Computed values

1. BaRhGe3 (I4mm, no. 107): r²SCAN real permittivity ε′ at 633 nm -5.0, optical dielectric constant (imaginary part, 633 nm) 11